First-principles data

Formula	Space group	Case	Functional	Result
Ti3Cr2Ga6	Pmmn	-	r²SCAN	energy above hull 32 meV/atom; cohesive energy 3.82 eV/atom; states at Fermi level 0.67 per eV per atom; unenhanced Sommerfeld coefficient 17.4 mJ/(mol K²); density 6.53 g/cm³
ZnMn2F6	P4_2/mnm	-	r2SCAN+U	isochoric heat capacity (50 K) 38.7 J/(mol K); isochoric heat capacity (100 K) 101.7 J/(mol K); isochoric heat capacity (200 K) 171.0 J/(mol K); isochoric heat capacity (298 K) 196.2 J/(mol K); isochoric heat capacity (600 K) 216.9 J/(mol K); isochoric heat capacity (1000 K) 221.4 J/(mol K)
Gd2Be2GeSi	P-6m2	-	r²SCAN	energy above hull 0.0 meV/atom; cohesive energy 4.72 eV/atom; states at Fermi level 0.40 per eV per atom; unenhanced Sommerfeld coefficient 5.70 mJ/(mol K²); density 6.59 g/cm³
Sr5SnGe2	I4/mcm	-	r²SCAN	energy above hull 0.0 meV/atom; cohesive energy 3.23 eV/atom; states at Fermi level 0.11 per eV per atom; unenhanced Sommerfeld coefficient 2.08 mJ/(mol K²); density 4.23 g/cm³; formation energy with spin-orbit coupling -0.733 eV/atom
Pt4Zn5Ga2	P2/m	-	r²SCAN	energy above hull 91 meV/atom; cohesive energy 3.73 eV/atom; states at Fermi level 0.25 per eV per atom; unenhanced Sommerfeld coefficient 6.5 mJ/(mol K²); density 11.72 g/cm³; formation energy with spin-orbit coupling -0.457 eV/atom
CuClI	P-1	+1.5% strain along the [100] axis, no transverse cell relaxation	PBEsol+DMFT	electronic heat capacity coefficient γ 2.619 mJ/(mol K²)
Pd3BiSe	Imma	-	r²SCAN	energy above hull 106 meV/atom; cohesive energy 3.63 eV/atom; states at Fermi level 0.51 per eV per atom; unenhanced Sommerfeld coefficient 6.00 mJ/(mol K²); density 10.29 g/cm³; formation energy with spin-orbit coupling -0.185 eV/atom
ZnMnSnO4	P4_122	-	r2SCAN+U	isochoric heat capacity (50 K) 21.0 J/(mol K); isochoric heat capacity (100 K) 58.1 J/(mol K); isochoric heat capacity (200 K) 111.3 J/(mol K); isochoric heat capacity (298 K) 137.9 J/(mol K); isochoric heat capacity (600 K) 163.8 J/(mol K); isochoric heat capacity (1000 K) 170.8 J/(mol K)
CaPdP	P-6m2	-	r²SCAN	energy above hull 11 meV/atom; cohesive energy 4.31 eV/atom; states at Fermi level 0.47 per eV per atom; unenhanced Sommerfeld coefficient 3.30 mJ/(mol K²); density 4.95 g/cm³
Rb2Sn2BiP	P3m1	-	r2SCAN+rVV10	energy above hull 47 meV/atom; cohesive energy 2.80 eV/atom; states at Fermi level 0.03 per eV per atom; unenhanced Sommerfeld coefficient 0.48 mJ/(mol K²); density 5.06 g/cm³; formation energy with spin-orbit coupling -0.344 eV/atom
Ca2ScZrAs4	P2/m	-	r²SCAN	energy above hull 45 meV/atom; cohesive energy 4.55 eV/atom; states at Fermi level 0.29 per eV per atom; unenhanced Sommerfeld coefficient 5.44 mJ/(mol K²); density 4.61 g/cm³
Ba3Nb2O7	I4/mmm	-	r²SCAN	heat capacity at constant pressure at 300 K 256 J/(mol K); specific heat at 300 K 0.361 J/(g K); electrons part of heat capacity 2 J/(mol K)